DFT results

With DFT (r2SCAN), we obtain for InC (space group P63/mmc) a unit cell volume (Z = 2) of 65.04 Å³.

Calculations on HfCrN (hafnium chromium nitride) (space group P4/nmm, no. 129) with DFT-PBEsol yield a unit cell volume (Z = 2) of 69.69 Å³.

Calculations on AlCl3 (space group C2/m) with B3LYP (remark: it relaxed far from the starting structure) yield a unit cell volume (16 atoms) of 625.3 Å³ and a volume per atom of 39.08 Å³.

With hybrid DFT (HSE06), we obtain for KAgAu2Se2 (potassium silver gold selenide) (space group P2/c, no. 13) a unit cell volume of 370.3 Å³ and a number of atoms in the cell of 12.

With DFT (r2SCAN), we obtain for CaTaSiO4N (space group C2/c) a unit cell volume (32 atoms) of 395.5 Å³ and a volume per atom of 12.36 Å³.

With DFT-PBEsol, we obtain for Ga5N3Se3 (space group Pmm2, no. 25) a unit cell volume (11 atoms) of 176.3 Å³.

Calculations on the Yb-Pt-Pb compound YbPtPb2 (space group P4/mmm, no. 123) with DFT (r2SCAN) yield a unit cell volume (Z = 1) of 92.90 Å³.

With DFT (r2SCAN), we obtain for BaPd5P3 (barium palladium phosphide) (space group Cmcm, no. 63) a unit cell volume of 629.6 Å³, a number of formula units Z of 4 and a volume per atom of 17.49 Å³.